Simulation summary

crystal	space group	method	ρ<sub>0λ</sub> within the basal plane [10⁻¹⁶ Ω m²]	out-of-plane (c-axis) ρλ product [10⁻¹⁶ Ω m²]
BaIrNiCu	R3m	DFT (r2SCAN)	16.76	122.7